DFT results

[r2SCAN] Ba3Pd4Sn2 in C2/m, No. 12: Fermi-level DOS including spin-orbit effects = 0.63 per eV per atom
[r2SCAN] W5Mo6Al in Immm, No. 71: Fermi-level DOS including spin-orbit effects = 0.66 per eV per atom
[r2SCAN] ScIrIn5 in P4/mmm: Fermi-level DOS including spin-orbit effects = 0.33 per eV per atom
[r2SCAN] Sc6TaO12 in R-3, No. 148: Fermi-level DOS including spin-orbit effects = 0.43 per eV per atom, SOC-corrected cohesive energy = 7.03 eV/atom
[r2SCAN] ScHf3 in Imm2: Fermi-level DOS including spin-orbit effects = 0.64 per eV per atom, SOC-corrected cohesive energy = 5.52 eV/atom
[r2SCAN] La6RhIr in P-31c, No. 163: Fermi-level DOS including spin-orbit effects = 1.16 per eV per atom, SOC-corrected cohesive energy = 4.78 eV/atom
[r2SCAN] CrSnSe3 in R-3: Fermi-level DOS including spin-orbit effects = 0.39 per eV per atom
[r²SCAN+rVV10] AgGe2Te4 in P-42m, No. 111: Fermi-level DOS including spin-orbit effects = 0.44 per eV per atom
[r2SCAN] Ta6NbCo6 in R-3m: Fermi-level DOS including spin-orbit effects = 0.94 per eV per atom, SOC-corrected cohesive energy = 6.23 eV/atom
[r²SCAN+rVV10] MnTiTe4 in P2/m, No. 10: Fermi-level DOS including spin-orbit effects = 0.42 per eV per atom
[r2SCAN] Ni3Pt4Ga2 in C2/m: Fermi-level DOS including spin-orbit effects = 0.76 per eV per atom
[r2SCAN] Hf3Ir2AuAl3 in P-62m, No. 189: Fermi-level DOS including spin-orbit effects = 0.18 per eV per atom
[r2SCAN] Au3GaSn in C2/m, No. 12: Fermi-level DOS including spin-orbit effects = 0.32 per eV per atom
[r2SCAN] SrPdAuGa2 in P4/nmm, No. 129: Fermi-level DOS including spin-orbit effects = 0.47 per eV per atom
[r2SCAN] LaRh6Sb4 in P-6m2, No. 187: Fermi-level DOS including spin-orbit effects = 0.53 per eV per atom
[r2SCAN] CaSn3S4 in Cmmm, No. 65: Fermi-level DOS including spin-orbit effects = 0.003 per eV per atom
[r2SCAN] TaPd6Sb in P4/mmm, No. 123: Fermi-level DOS including spin-orbit effects = 0.62 per eV per atom
[r2SCAN] La2Pt4AgSb3 in P-4m2, No. 115: Fermi-level DOS including spin-orbit effects = 0.38 per eV per atom
[r2SCAN] Ta2V3Al in R-3m, No. 166: Fermi-level DOS including spin-orbit effects = 0.96 per eV per atom, SOC-corrected cohesive energy = 5.59 eV/atom
[r2SCAN] Pd2PtAg5 in Immm, No. 71: Fermi-level DOS including spin-orbit effects = 0.36 per eV per atom
[r2SCAN] PtZnGe in F-43m, No. 216: Fermi-level DOS including spin-orbit effects = 0.40 per eV per atom
[r2SCAN] Ti2Mn2RhIrAl2 in P-4m2, No. 115: Fermi-level DOS including spin-orbit effects = 0.27 per eV per atom, SOC-corrected cohesive energy = 5.03 eV/atom
[r2SCAN] La2Ir3PtSn4 in P-4m2: Fermi-level DOS including spin-orbit effects = 0.60 per eV per atom
[r2SCAN] PdPt4Au2 in Cmmm, No. 65: Fermi-level DOS including spin-orbit effects = 1.07 per eV per atom
[r2SCAN] Cu2IrO6 in Pnnm: Fermi-level DOS including spin-orbit effects = 0.53 per eV per atom, SOC-corrected cohesive energy = 4.04 eV/atom
[r2SCAN] Ca10Sn6F in I-42m, No. 121: Fermi-level DOS including spin-orbit effects = 0.60 per eV per atom
[r2SCAN] CuAuSi in Fmmm, No. 69: Fermi-level DOS including spin-orbit effects = 0.15 per eV per atom
[r2SCAN] TaAs in P-6m2: Fermi-level DOS including spin-orbit effects = 0.12 per eV per atom
[r²SCAN+rVV10] Ba4BiAs2 in I-42d, No. 122: Fermi-level DOS including spin-orbit effects = 0.83 per eV per atom
[r²SCAN+rVV10] In3GaTe4 in I-42m, No. 121: Fermi-level DOS including spin-orbit effects = 0.03 per eV per atom
[r2SCAN] Y3IrGe3 in C2/m, No. 12: Fermi-level DOS including spin-orbit effects = 0.51 per eV per atom
[r²SCAN+rVV10] Bi-2234 (Sr2Ca3Bi2Cu4O12): Fermi-level DOS including spin-orbit effects = 0.11 per eV per atom